Simulation summary

compound & space group & system & theory & remark & result & observed \\
\hline
NaBaH3 & Pm-3m & - & r²SCAN & - & net magnetic moment μ 0.00 Bohr magnetons per atom & - \\
lonsdaleite Ge & - & -2.25% axial strain along [112̄0] at fixed cross-section & GFN1-xTB (tight binding) & - & lowest q = 0 optical phonon frequency ν_opt (minus sign if imaginary) 46.24 cm⁻¹ & - \\
trigonal YMnBr & P3̄m1 & - & r2SCAN+rVV10 & - & largest atom-resolved magnetic moment 2.91 μB; μ_0M_s 0.00 T; magnitude of the spin polarisation P at the Fermi energy 0.0 %; energy advantage of parallel spin alignment over the best alternative arrangement -314 meV per magnetic atom & - \\
rhombohedral TlUS₃ & R3̄ & - & r2SCAN+rVV10 & - & largest atom-resolved magnetic moment 1.22 μB; μ_0M_s 0.00 T & - \\
orthorhombic KrCl₂ & Ibam & - & r2SCAN+D3 & - & density ρ 2.34 g/cm^3; ΔE vs. competing phases 23 meV/atom & - \\
Sr4Zr3(CN2)10 & P21212 & window: 1800 2500 & r²SCAN & - & ν of the strongest IR band within 1800–2500 cm⁻¹ 2082 cm⁻¹; integrated intensity of the strongest infrared band in the 1800–2500 cm⁻¹ region 20478 km/mol per formula unit; summed intensity of all IR-active modes within 1800–2500 cm⁻¹ per unit volume 97.42 km/mol per Å³; strongest IR line intensity at 1800–2500 cm⁻¹ normalized to the sum over the entire spectrum 26 %; highest Γ-point phonon frequency without LO–TO splitting 2244 cm⁻¹ & - \\
rhombohedral Ca₂AsBr & R3̄m & - & HSE06+D3 & - & calculated smallest direct gap 2.33 eV; density ρ 3.64 g/cm^3; ΔE vs. competing phases 15 meV/atom & - \\
rhombohedral graphite (C) & R-3m & sheet, 3 layers & LDA & - & cleaving energy 0.14 J/m^2 & - \\
tetragonal KCoAs & P4/nmm & - & r2SCAN+rVV10 & - & density ρ 3.79 g/cm^3; ΔE vs. competing phases 82 meV/atom; cohesive energy 3.30 eV atom⁻¹; DOS at the Fermi level 0.60 per eV per atom & - \\
orthorhombic CaSi₆ & Cmcm & - & r²SCAN & - & enthalpy of formation -0.04 eV atom⁻¹ & - \\
three-coordinated O vacancy next to Nb and La dopants in HfO₂ (Δμ(O) = −3 eV) & - & - & VASP (PBEsol, Makov-Payne) & Fermi level 2 eV below the conduction edge & formation energy of the defect 1.95 eV & - \\
cristobalite-type PON & I2₁2₁2₁ & - & a calculation of effective masses (r2SCAN on HSE06's structure, without spin-orbit coupling) & - & average hole effective mass 2.34 m₀; m*_DOS,e 0.87 m₀; smallest principal value of the conduction-band effective mass tensor 0.69 m₀; electron effective mass in the heaviest direction 0.88 m₀; vertical energy gap from the conduction band edge to the next band up 0.18 eV; hole DOS mass 2.34 m₀ & - \\
GaAs–AlAs alloy (45% AlAs) doped with Be to 10^19.5 cm⁻³ and grown at 900 °C at anion share 0.65 & - & - & our DFT code (r2SCAN) & - & log₁₀(p/cm⁻³) 19.50; acceptor ionization energy EA 0.0371 eV; solute supersaturation Δμ -0.487 eV & - \\
orthorhombic Nb₂S₂IBr & Imm2 & - & HSE06 & - & calculated smallest direct gap 0.92 eV & - \\
cubic VF₃ & Pm3̄m & - & r²SCAN & - & density ρ 3.15 g/cm^3; ΔE vs. competing phases 38 meV/atom; cohesive energy 5.07 eV atom⁻¹; DOS at the Fermi level 0.81 per eV per atom & VF3 (R-3c): cohesive energy = 5.09 eV per atom (heats of formation); VF3 (hexagonal, R-3c): density = 3.363 g/cm³ \\
hexagonal BaAu₅ & P6/mmm & - & GGA-PBEsol & - & resistivity ρ at 300 K 22.6 μΩ·cm & - \\
orthorhombic WO₂F₂ & Cmcm & two-dimensional crystal, 1-layer-thick film & rev-vdW-DF2 & - & cleaving energy 0.27 J/m^2 & - \\
tetragonal CuCd₂InSe₄ & I4̄ & - & r2SCAN+rVV10 & - & enthalpy of formation -0.63 eV atom⁻¹ & - \\
hexagonal ordered Sr₀.₅Ca₀.₅S & P6₃mc & - & r2SCAN+rVV10 & - & density ρ 3.18 g/cm^3; ΔE vs. competing phases 40 meV/atom; cohesive energy 5.02 eV atom⁻¹ & - \\
monoclinic Fe(OH)₂F & C2 & - & r²SCAN & - & density ρ 3.43 g/cm^3; ΔE vs. competing phases 26 meV/atom; cohesive energy 4.20 eV atom⁻¹ & - \\
hexagonal CaCo₂B₂ & P6₂22 & - & r²SCAN & - & density ρ 5.02 g/cm^3; ΔE vs. competing phases 55 meV/atom; cohesive energy 5.07 eV atom⁻¹; DOS at the Fermi level 0.20 per eV per atom & - \\
VO & Pmmn & - & r2SCAN+rVV10 & - & mh* along the heaviest direction 17.49 m₀; vertical energy spacing from the valence band edge to the next band below 0.03 eV; smallest splitting between the lowest and next conduction bands near the conduction band minimum 0.00 eV; closest approach in energy of the top valence band to the next lower band around the VBM 0.00 eV & - \\
TaAl2B6 & R-3m & - & GGA-PBEsol & - & bulk modulus B 229 GPa & - \\
LiLaSn & P63/mmc & - & r²SCAN & - & density ρ 5.42 g/cm^3; ΔE vs. competing phases 42 meV/atom; cohesive energy 3.67 eV atom⁻¹; DOS at the Fermi level 0.25 per eV per atom & - \\